DFT results

r²SCAN run on CeNCl (space group P4/nmm) finished: computed VBM–CBM gap = 1.54 eV